DFT results

Bi1 Ca3 Cl3 (Pm-3m)
functional: AM05
volume of the conventional unit cell: 211.8 Å³
number of formula units Z: 1
volume per atom: 30.26 Å³

Ca1 Ga1 Mn2 Si1 Te6 (P31c)
functional: r²SCAN
volume of the conventional unit cell: 631.0 Å³
number of atoms in the cell: 22